Compound, Space group, Theory, Antimony-121 chemical isomer shift [mm/s]
CoSb(PO4)2, P-1, "r2SCAN+rVV10, calibrated", -0.27